Ag7Pb3 (C2/m), at 5 GPa; r2SCAN; a-axis length 15.53 angstrom; b lattice parameter 4.234 angstrom; cell length c 6.110 angstrom; D<sub>calc</sub> 11.67 g/cm3; mean nearest-neighbour distance 2.947 angstrom; shortest center-to-vertex distance in the Ag coordination polyhedron 2.939 angstrom
monoclinic HfCrTe<sub>4</sub> (P2/m, No. 10); r²SCAN+rVV10; V<sub>zz</sub>(Cr) 1.81 ×10²¹ V/m²; Cr-site field-gradient asymmetry parameter 0.54; Cr quadrupolar coupling constant C<sub>Q</sub> (absolute value) 6.55 MHz; highest Cr NQR frequency 3.43 MHz; V<sub>zz</sub>(Hf) -8.82 ×10²¹ V/m²; Hf-site field-gradient asymmetry parameter 0.49
Hf2PdAu3 (P4mm), (110) surface, 7.4 Å film; HSE06; computed bandgap energy 0.0 eV
monoclinic HgPb<sub>5</sub>Se<sub>6</sub> (C2/m, No. 12), under biaxial strain of +1.5% in the (001) plane; HSE06; maximum first-shell bond length around lead 3.245 angstrom; lattice strain Δd/d<sub>0</sub> of the (001) planes -1.633 %
hexagonal Zn<sub>6</sub>Ti<sub>2</sub>Sc (P6/mmm, No. 191), (10-10) surface, thickness t = 19.1 Å; r2SCAN; DOS near E<sub>F</sub> (about ±0.2 eV) 0.894 states/eV per atom
tetragonal Pt<sub>2</sub>Pd<sub>2</sub>Co (I4/mmm, No. 139); r2SCAN; enthalpy of formation -0.1 eV/atom
orthorhombic NbK<sub>3</sub>O<sub>2</sub>S<sub>2</sub> (Fmm2, No. 42); r²SCAN+rVV10; volume per atom 25 A^3/atom
monoclinic Cu<sub>3</sub>CoO<sub>6</sub>H<sub>6</sub>Cl<sub>2</sub> (P2<sub>1</sub>, No. 4); r²SCAN+U; formation energy relative to the convex hull 0.0 meV atom⁻¹; D<sub>calc</sub> 3.71 g/cm3